* Heusler GaMnRu$_{2}$ (#225): RPBE (remark: in its own antiferromagnetic order) total magnetic moment 0.00 μB/formula unit
* BaO$_{6}$Ru$_{2}$ (#225): r2SCAN+rVV10 total magnetic moment 0.00 μB/formula unit
* LiCuAl2 (P4/mmm): r²SCAN total magnetic moment 0.00 μB/formula unit
* Fe$_{3}$Si (#225): r2SCAN0 (remark: in its own antiferromagnetic order) total magnetic moment 0.00 μB/formula unit
* perovskite CrLuO$_{3}$: PBE+U total magnetic moment 0.00 μB/formula unit
* CoCuMnV (#47): GGA-PBEsol (remark: doubtful; another spin order may be lower) total magnetic moment 1.75 μB/formula unit
* L10 NiFe (P4/mmm): r²SCAN total magnetic moment 3.51 μB/formula unit
* Ag$_{6}$BiCO$_{11}$ (#160): r2SCAN+rVV10 (remark: the magnetic order is undecided) total magnetic moment 1.3 μB/formula unit
* orthorhombic CuGeO3 (Pmma): PBE0 (remark: in its own antiferromagnetic order) total magnetic moment 0.00 μB/formula unit
* Ag$_{3}$LiTe$_{2}$ (#2): r2SCAN+rVV10 total magnetic moment 0.00 μB/formula unit
* CuIn5S8 (F-43m): r²SCAN total magnetic moment 0.00 μB/formula unit
* Cu$_{2}$GeMnSe$_{3}$Te (#8): optB86b-vdW (remark: another spin order may be lower) total magnetic moment 4.92 μB/formula unit